Simulation summary

## SnSi2CGe2 (space group Cm)
DFT (PBE) results
minimum nearest-neighbour distance: 1.905 Å